DFT (PBEsol) run on NaAgSe (P63/mmc) (remark: without LO-TO splitting) finished: highest phonon wavenumber at q = 0 (without LO–TO splitting) = 183 1/cm